Simulation summary

LaSbTe4 (P-6m2) | PBE+D3(BJ) | unit-cell volume: 201.9 Å³ | number of formula units Z: 1
AsNO (Cc, monoclinic) | SevenNet-l3i5+D3(BJ) (machine-learned potential) | unit-cell volume: 178.4 Å³ | number of formula units Z: 4
Nb$_2$MoRu (Fm$\bar{3}$m, cubic) | mBEEF | unit-cell volume: 254.2 Å³ | number of formula units Z: 4
Pb2SSe (C2/m) | DFT-PBEsol | unit-cell volume: 432.4 Å³ | number of atoms in the cell: 16
RbTl2AlF6 (Immm) | DFT (r2SCAN) | unit-cell volume: 360.0 Å³ | number of atoms in the cell: 20 | volume per atom: 18.00 Å³
Ni$_2$GaSi$_3$ (P4$_2$/mcm, tetragonal) | DFT (r2SCAN) | unit-cell volume: 159.1 Å³ | number of atoms in the cell: 12 | volume per atom: 13.26 Å³
RbBiF$_4$ (Ama2, orthorhombic) | DFT (r2SCAN) | unit-cell volume (24 atoms): 473.5 Å³
matlockite-type CaClF | r2SCAN+rVV10 | unit-cell volume (6 atoms): 100.9 Å³ | volume per atom: 16.82 Å³
AgTiNbO$_5$ (Pnma, orthorhombic) | DFT (r2SCAN) | unit-cell volume: 429.4 Å³ | number of formula units Z: 4 | volume per atom: 13.42 Å³
Sc$_2$HfZr$_2$Co$_2$ (P1, triclinic) | DFT-PBEsol | unit-cell volume (14 atoms): 262.4 Å³
MgZn5CdO7 (Cm) | DFT (r2SCAN) | unit-cell volume (28 atoms): 345.4 Å³
MgCd$_2$F$_6$ (P$\bar{3}$1m, trigonal) | DFT (r2SCAN) | unit-cell volume: 118.3 Å³ | number of formula units Z: 1 | volume per atom: 13.14 Å³
Ca2Cd2ZnTe5 (R3m) | PET-OMat-S+D3(BJ) (machine-learned potential) | unit-cell volume (hexagonal axes, 30 atoms): 1092 Å³
In$_3$NbS$_6$ (Cm, monoclinic) | r2SCAN+rVV10 | unit-cell volume: 1403 Å³ | number of atoms in the cell: 60
ordered MgS$_{0.6}$Se$_{0.4}$ (R3m, rhombohedral) | DFT-PBE | unit-cell volume (hexagonal axes, 30 atoms): 736.2 Å³
Na$_2$ThNpN$_4$ (P2/m, monoclinic) | DFT (r2SCAN) | unit-cell volume (8 atoms): 124.7 Å³
CaMnSe2O8 (C2/m) | CHGNet 0.3.0 (machine-learned potential) | unit-cell volume (Z = 2): 356.9 Å³ | volume per atom: 14.87 Å³
Pb$_3$Ti$_2$SnO$_9$ (P4/mmm, tetragonal) | MACE-MPA-0 (machine-learned potential) | unit-cell volume: 195.5 Å³ | number of atoms in the cell: 15 | volume per atom: 13.03 Å³
Pt2SnSb2Te (P21) | DFT (r2SCAN) | unit-cell volume: 278.8 Å³ | number of atoms in the cell: 12
BaAgZn$_6$ (P4/mmm, tetragonal) | DFT-PBEsol (remark: doubtful) | unit-cell volume (Z = 1): 159.3 Å³
Ti$_2$GaN MAX phase | SOGGA | unit-cell volume (8 atoms): 100.7 Å³ | volume per atom: 12.58 Å³
LuAl (Pm$\bar{3}$m, cubic) | SCAN+rVV10 | unit-cell volume: 41.27 Å³ | number of formula units Z: 1
MnRuRhGe (F$\bar{4}$3m, cubic) | DFT-PBEsol | unit-cell volume: 211.7 Å³ | number of atoms in the cell: 16 | volume per atom: 13.23 Å³
Sr$_2$Cu$_2$TiSe$_5$ (C2/m, monoclinic) | DFT (r2SCAN) | unit-cell volume: 457.6 Å³ | number of formula units Z: 2 | volume per atom: 22.88 Å³
CsMn2SbCl8 (R32) | r2SCAN+U+rVV10 | unit-cell volume (hexagonal axes, Z = 3): 1023 Å³
Ba$_2$AgIn$_4$Sn$_3$ (P$\bar{4}$m2, tetragonal) | DFT (r2SCAN) | unit-cell volume: 303.8 Å³ | number of atoms in the cell: 10
TaSiAs (P4/nmm) | DFT (r2SCAN) | unit-cell volume (6 atoms): 96.42 Å³
O3-NaCoO2 (R-3m) | WC | unit-cell volume (hexagonal axes): 112.5 Å³ | number of formula units Z: 3
Zn$_2$SSe (I$\bar{4}$2m, tetragonal) | Stillinger-Weber (force field) | unit-cell volume: 685.6 Å³ | number of formula units Z: 8
Yb$_4$S$_3$O (Pm$\bar{3}$m, cubic) | DFT-PBE (remark: doubtful) | unit-cell volume (Z = 1): 159.9 Å³
MnBSi (P2$_1$/m, monoclinic) | DFT (r2SCAN) | unit-cell volume (6 atoms): 58.70 Å³
RbBiMo2O8 (P21/c) | DFT (r2SCAN) | unit-cell volume (48 atoms): 745.0 Å³ | volume per atom: 15.52 Å³